Simulation summary

Crystal, Space group, experiment, Method, Remark, Formation energy per atom [eV/atom]
PuFr5O6, C2/m, -, r²SCAN+U, -, -1.95
RbPbCl3 (rubidium lead trichloride), R-3, -, PBEsol+D3, doubtful: it includes the strain energy of another functional's geometry, -1.72
wolframite-type magnesium molybdate, -, "MgMoO4 (C2/m): formation enthalpy = -341.2 kcal/mol, or -2.466 eV/atom (298 K, EMF)", rVV10, -, -2.50
Ba6Al4(B6O13)(B6O14)(BO3)2, P-1, -, r²SCAN+rVV10, -, -3.00
RbKGa2F8, I-4, -, r²SCAN, -, -2.96
AgSbS2, I41/amd, "AgSbS2 (phase not stated): formation enthalpy = -0.267 eV/atom (298 K, EMF)", PET-OMat-S (machine-learned potential), -, -0.13
La4Ni8AgHgSb6, I-42m, -, r²SCAN, -, -0.67
C15H12N6OPbS2, P-1, -, r²SCAN+rVV10, -, -0.03